First-principles data

Sb₄Se₃ in R-3m by r²SCAN+rVV10 -> theoretical density 6.04 g/cm³, energy above the convex hull of competing phases 22 meV/atom, cohesive energy Ec 2.94 eV/atom, total DOS at the Fermi energy 0.07 per eV per atom
PtZrSe₃Te in P3m1 by r²SCAN+rVV10 -> theoretical density 7.332 g/cm³, mean nearest-neighbour (NN) spacing 2.635 Å, lattice parameter along the a axis 3.787 Å, cell length c 11.87 Å, Pt-site bond length averaged over the 6 nearest neighbours 2.527 Å
FeTaO₄ in P2/c by r²SCAN+U+rVV10 -> theoretical density 6.77 g/cm³
SrCuBi in P63/mmc by DFT (r2SCAN) -> theoretical density 7.20 g/cm³, cohesive energy Ec 3.30 eV/atom, total DOS at the Fermi energy 0.01 per eV per atom
In₃Te₂S₂ in C2/m by r²SCAN+rVV10 -> theoretical density 6.00 g/cm³, energy above the convex hull of competing phases 73 meV/atom, cohesive energy Ec 3.25 eV/atom, total DOS at the Fermi energy 0.22 per eV per atom
LuAlO₃ in R32 by DFT (r2SCAN) -> theoretical density 7.567 g/cm³, mean nearest-neighbour (NN) spacing 1.992 Å, lattice parameter along the a axis 5.253 Å, cell length c 13.77 Å, Lu-site bond length averaged over the 6 nearest neighbours 2.216 Å [lab value: LuAlO3 (perovskite, Pnma): density 8.34 g/cm³ (single crystal)]
InSbS₂ in R-3m by r²SCAN+rVV10 -> theoretical density 5.08 g/cm³, energy above the convex hull of competing phases 107 meV/atom, cohesive energy Ec 3.35 eV/atom, total DOS at the Fermi energy 0.15 per eV per atom
HfWS₂Te₂ in P-6m2 by r²SCAN+rVV10 -> theoretical density 7.929 g/cm³, mean nearest-neighbour (NN) spacing 2.643 Å, lattice parameter along the a axis 3.528 Å, cell length c 13.24 Å, W-site bond length averaged over the 6 nearest neighbours 2.723 Å
Pb₄MgSeS₄ in I4/m by DFT (r2SCAN) -> theoretical density 6.87 g/cm³, energy above the convex hull of competing phases 49 meV/atom, cohesive energy Ec 3.55 eV/atom
KNd₂NbO₆ in C2/m by DFT (r2SCAN) -> theoretical density 5.66 g/cm³, energy above the convex hull of competing phases -28 meV/atom
GeSi₃ in P-4m2 by DFT (r2SCAN) -> theoretical density 3.14 g/cm³, energy above the convex hull of competing phases 8 meV/atom, cohesive energy Ec 4.46 eV/atom
Mg₄SbBr₅ in I4₁/amd by r²SCAN+rVV10 -> theoretical density 3.89 g/cm³, energy above the convex hull of competing phases 98 meV/atom, cohesive energy Ec 3.05 eV/atom
amorphous Ge13Te69Se18 by r²SCAN+rVV10 (remark: a learned potential made the glass) -> density (d) 5.309 g/cm³, modulus of elasticity in tension 18.727 GPa, mean coordination number 2.410, avg. bond length 2.677 Å, formation energy E_f 0.039 eV/atom
MoNi₂Cu in I4/mmm by DFT (r2SCAN) -> theoretical density 9.62 g/cm³, energy above the convex hull of competing phases 138 meV/atom, cohesive energy Ec 4.61 eV/atom, total DOS at the Fermi energy 0.50 per eV per atom
BaMg₂In₂N₄ in C2/m by DFT (r2SCAN) -> theoretical density 5.69 g/cm³, energy above the convex hull of competing phases 24 meV/atom, cohesive energy Ec 3.85 eV/atom
HfTaOs₄Al₂ in P4/mmm by DFT (r2SCAN) -> theoretical density 16.12 g/cm³, energy above the convex hull of competing phases 19 meV/atom, cohesive energy Ec 7.37 eV/atom, total DOS at the Fermi energy 0.55 per eV per atom